Simulation summary

formula; space group; method; remark; total spin moment [μB per formula unit]
Ba1 Mo1 O6 P1; P312, #149; r2SCAN meta-GGA; another spin order may be lower; 1.00
Fe-Bi compound FeBi2; I4/mcm, #140; GGA-PBEsol; other calculations of this phase find no net moment; 2.32
Br2 Cl4 Tc1 Tl2; I4/mmm, #139; r2SCAN+rVV10; -; 0.00
rubidium calcium arsenide (RbCaAs); P4/nmm, #129; r2SCAN meta-GGA; -; 0.00
Ti-In-Bi compound Ti6InBi; Pm-3, #200; r2SCAN meta-GGA; -; 6.92
C3PO3N3; R3m; r2SCAN+D4; -; 0.00
Ag1 O6 Te1 V1; P-31c, #163; r2SCAN+U; -; 0.00
V-Ru-Co-Ni compound VRuCoNi; Pmmm, #47; mBEEF; "doubtful; another spin order may be lower"; 1.30
cesium nickel bromide (Cs3NiBr5); C2/m, #12; r2SCAN+U+rVV10; -; 2.00
platinum telluride (Pt14Te13); R3, #146; r2SCAN+rVV10; -; 0.00
SbFe3F12; Im-3m; r2SCAN meta-GGA; another spin order may be lower; 4.99
CrVO4-type indium phosphate; -; r2SCAN meta-GGA; -; 0.00